Calculated properties

formula, space group, system, theory, result, experiment
W7In8Se15S7, R3, -, "r2SCAN+rVV10, harmonic", ratio of the lowest phonon gap's upper edge to its lower (1 if there is no gap) by r2SCAN 1.04; zero-point energy by r2SCAN 35.3 meV per atom; vibrational entropy at 298 K by r2SCAN 1228 J/(mol K), -
NaCuTiS3, Pnma, -, "r2SCAN, harmonic", ratio of the lowest phonon gap's upper edge to its lower (1 if there is no gap) by r2SCAN 1; zero-point energy by r2SCAN 37.3 meV per atom; vibrational entropy at 298 K by r2SCAN 179.4 J/(mol K), -
LaSI, Pbca, -, "r2SCAN+rVV10, harmonic", ratio of the lowest phonon gap's upper edge to its lower (1 if there is no gap) by r2SCAN 1.12; zero-point energy by r2SCAN 24.8 meV per atom; vibrational entropy at 298 K by r2SCAN 123.6 J/(mol K), -
MgMoN2 (magnesium molybdenum nitride), P63/mmc, -, "r2SCAN, harmonic", ratio of the lowest phonon gap's upper edge to its lower (1 if there is no gap) by r2SCAN 1.11; zero-point energy by r2SCAN 84.8 meV per atom; vibrational entropy at 298 K by r2SCAN 48.8 J/(mol K), -
BaPd2In2 intermetallic, P21/m, -, "r2SCAN+rVV10, harmonic", ratio of the lowest phonon gap's upper edge to its lower (1 if there is no gap) by r2SCAN 1; zero-point energy by r2SCAN 18.9 meV per atom; vibrational entropy at 298 K by r2SCAN 229.0 J/(mol K), -
NaPd3Hg5, P6/mmm, element: Na, "r2SCAN, harmonic", ratio of the lowest phonon gap's upper edge to its lower (1 if there is no gap) by r2SCAN 1; zero-point energy by r2SCAN 16.3 meV per atom; vibrational entropy at 298 K by r2SCAN 459.0 J/(mol K); mean frequency of Na's vibrations by r2SCAN 68 cm⁻¹; mean force constant of Na by r2SCAN 7 N/m; root-mean-square displacement of Na along one axis at 0 K by r2SCAN 0.1112 Å, -
Sn5Se7, C2/m, -, "r2SCAN+rVV10, harmonic", ratio of the lowest phonon gap's upper edge to its lower (1 if there is no gap) by r2SCAN 1; zero-point energy by r2SCAN 20.9 meV per atom; vibrational entropy at 298 K by r2SCAN 526 J/(mol K), -
BP, P63mc, -, "r2SCAN, harmonic", ratio of the lowest phonon gap's upper edge to its lower (1 if there is no gap) by r2SCAN 1.26; zero-point energy by r2SCAN 102.4 meV per atom; vibrational entropy at 298 K by r2SCAN 19.2 J/(mol K), "BP (zincblende, F-43m): standard entropy = 26.8 J/(mol K) (298.15 K)"
PdSnTe3 (palladium tin telluride), R-3m, -, "r2SCAN+rVV10, harmonic", ratio of the lowest phonon gap's upper edge to its lower (1 if there is no gap) by r2SCAN 1.05; zero-point energy by r2SCAN 19.9 meV per atom; vibrational entropy at 298 K by r2SCAN 222.0 J/(mol K), -
OsAsSe, P21/c, -, "r2SCAN, harmonic", ratio of the lowest phonon gap's upper edge to its lower (1 if there is no gap) by r2SCAN 1; zero-point energy by r2SCAN 37.5 meV per atom; vibrational entropy at 298 K by r2SCAN 84.3 J/(mol K), -
Nd2Te3O12, P-3m1, -, "r2SCAN, harmonic", ratio of the lowest phonon gap's upper edge to its lower (1 if there is no gap) by r2SCAN 1.2; zero-point energy by r2SCAN 70.8 meV per atom; vibrational entropy at 298 K by r2SCAN 326 J/(mol K), -
Hf2NbC2 (hafnium niobium carbide), C2/c, -, "r2SCAN, harmonic", ratio of the lowest phonon gap's upper edge to its lower (1 if there is no gap) by r2SCAN 1.97; zero-point energy by r2SCAN 60.9 meV per atom; vibrational entropy at 298 K by r2SCAN 113.0 J/(mol K), -
Nd4ZnSe3 (neodymium zinc selenide), I4/mmm, element: Zn, "r2SCAN, harmonic", ratio of the lowest phonon gap's upper edge to its lower (1 if there is no gap) by r2SCAN 1; zero-point energy by r2SCAN 23.1 meV per atom; vibrational entropy at 298 K by r2SCAN 318.4 J/(mol K); mean frequency of Zn's vibrations by r2SCAN 137 cm⁻¹; mean force constant of Zn by r2SCAN 75 N/m; root-mean-square displacement of Zn along one axis at 0 K by r2SCAN 0.0455 Å, -
α-AlF3, R-3c, -, "r2SCAN, harmonic", ratio of the lowest phonon gap's upper edge to its lower (1 if there is no gap) by r2SCAN 1; zero-point energy by r2SCAN 72.2 meV per atom; vibrational entropy at 298 K by r2SCAN 65.6 J/(mol K), "standard entropy = 66.4 J/(mol K) (hexagonal, 298 K)"
TiTaPd6, P63/mmc, -, "r2SCAN, harmonic", ratio of the lowest phonon gap's upper edge to its lower (1 if there is no gap) by r2SCAN 1; zero-point energy by r2SCAN 27.4 meV per atom; vibrational entropy at 298 K by r2SCAN 282.4 J/(mol K), -
Ga2O3, Im-3m, -, "r2SCAN, harmonic", ratio of the lowest phonon gap's upper edge to its lower (1 if there is no gap) by r2SCAN 1; zero-point energy by r2SCAN 68.2 meV per atom; vibrational entropy at 298 K by r2SCAN 90.5 J/(mol K), Ga2O3 (C2/m): standard entropy = 20.23 cal/(mol K) (298 K)
SiTe2, P-3m1, -, "r2SCAN+rVV10, harmonic", ratio of the lowest phonon gap's upper edge to its lower (1 if there is no gap) by r2SCAN 1.36; zero-point energy by r2SCAN 26.9 meV per atom; vibrational entropy at 298 K by r2SCAN 117.0 J/(mol K), -
Ti3AuN, Pm-3m, -, "r2SCAN, harmonic", ratio of the lowest phonon gap's upper edge to its lower (1 if there is no gap) by r2SCAN 1.42; zero-point energy by r2SCAN 49.8 meV per atom; vibrational entropy at 298 K by r2SCAN 135.0 J/(mol K), -
Ti3BO, Cmcm, -, "r2SCAN, harmonic", ratio of the lowest phonon gap's upper edge to its lower (1 if there is no gap) by r2SCAN 1.03; zero-point energy by r2SCAN 64.4 meV per atom; vibrational entropy at 298 K by r2SCAN 85.5 J/(mol K), -
K2AsH, Cmcm, -, "r2SCAN, harmonic", ratio of the lowest phonon gap's upper edge to its lower (1 if there is no gap) by r2SCAN 2.35; zero-point energy by r2SCAN 56.1 meV per atom; vibrational entropy at 298 K by r2SCAN 148.0 J/(mol K), -
LiHf3H8 (lithium hafnium hydride), Pm-3m, element: H, "r2SCAN, harmonic", ratio of the lowest phonon gap's upper edge to its lower (1 if there is no gap) by r2SCAN 1.85; zero-point energy by r2SCAN 157.8 meV per atom; vibrational entropy at 298 K by r2SCAN 145 J/(mol K); mean frequency of H's vibrations by r2SCAN 1190 cm⁻¹; mean force constant of H by r2SCAN 86 N/m; root-mean-square displacement of H along one axis at 0 K by r2SCAN 0.1213 Å, -
LuHfN2 (lutetium hafnium nitride), P4/mmm, element: Hf, "r2SCAN, harmonic", ratio of the lowest phonon gap's upper edge to its lower (1 if there is no gap) by r2SCAN 1.69; zero-point energy by r2SCAN 58.3 meV per atom; vibrational entropy at 298 K by r2SCAN 89.2 J/(mol K); mean frequency of Hf's vibrations by r2SCAN 135 cm⁻¹; mean force constant of Hf by r2SCAN 207 N/m; root-mean-square displacement of Hf along one axis at 0 K by r2SCAN 0.0274 Å, -
Sc3MgAu4, R-3m, -, "r2SCAN+rVV10, harmonic", ratio of the lowest phonon gap's upper edge to its lower (1 if there is no gap) by r2SCAN 1.84; zero-point energy by r2SCAN 24.4 meV per atom; vibrational entropy at 298 K by r2SCAN 340.0 J/(mol K), -
Dy2MgS4, Cmc21, -, "r2SCAN, harmonic", ratio of the lowest phonon gap's upper edge to its lower (1 if there is no gap) by r2SCAN 1; zero-point energy by r2SCAN 36.3 meV per atom; vibrational entropy at 298 K by r2SCAN 213.5 J/(mol K), -
LiSc2O3 (lithium scandium oxide), C2/m, -, "r2SCAN, harmonic", ratio of the lowest phonon gap's upper edge to its lower (1 if there is no gap) by r2SCAN 1; zero-point energy by r2SCAN 62.3 meV per atom; vibrational entropy at 298 K by r2SCAN 103.8 J/(mol K), -
ScCu4Al intermetallic, Cmmm, element: Sc, "r2SCAN, harmonic", ratio of the lowest phonon gap's upper edge to its lower (1 if there is no gap) by r2SCAN 1.03; zero-point energy by r2SCAN 34.1 meV per atom; vibrational entropy at 298 K by r2SCAN 189.6 J/(mol K); mean frequency of Sc's vibrations by r2SCAN 155 cm⁻¹; mean force constant of Sc by r2SCAN 70 N/m; root-mean-square displacement of Sc along one axis at 0 K by r2SCAN 0.0524 Å, -
SrGe2 (strontium germanide), I41/amd, -, "r2SCAN, harmonic", ratio of the lowest phonon gap's upper edge to its lower (1 if there is no gap) by r2SCAN 1.16; zero-point energy by r2SCAN 22.1 meV per atom; vibrational entropy at 298 K by r2SCAN 125.4 J/(mol K), -
Ti3BeB5 (titanium beryllium boride), R32, -, "r2SCAN, harmonic", ratio of the lowest phonon gap's upper edge to its lower (1 if there is no gap) by r2SCAN 1.15; zero-point energy by r2SCAN 98.9 meV per atom; vibrational entropy at 298 K by r2SCAN 90.0 J/(mol K), -
Ga2ZnGeP4, I-4, -, "r2SCAN, harmonic", ratio of the lowest phonon gap's upper edge to its lower (1 if there is no gap) by r2SCAN 1.31; zero-point energy by r2SCAN 46.2 meV per atom; vibrational entropy at 298 K by r2SCAN 206.4 J/(mol K), -
Li2MgNiO4, P2/c, -, "r2SCAN, harmonic", ratio of the lowest phonon gap's upper edge to its lower (1 if there is no gap) by r2SCAN 1; zero-point energy by r2SCAN 77.2 meV per atom; vibrational entropy at 298 K by r2SCAN 107.2 J/(mol K); harmonic heat capacity per volume at 298 K by r2SCAN 3.53 MJ/(m³·K), -
Ag2ZnSiS4, P1, -, "r2SCAN, harmonic", ratio of the lowest phonon gap's upper edge to its lower (1 if there is no gap) by r2SCAN 1.11; zero-point energy by r2SCAN 40.1 meV per atom; vibrational entropy at 298 K by r2SCAN 264.0 J/(mol K), -
Zr4Hf4RbCsN10, P2/m, -, "r2SCAN+rVV10, harmonic", ratio of the lowest phonon gap's upper edge to its lower (1 if there is no gap) by r2SCAN 1.3; zero-point energy by r2SCAN 59.8 meV per atom; vibrational entropy at 298 K by r2SCAN 438 J/(mol K), -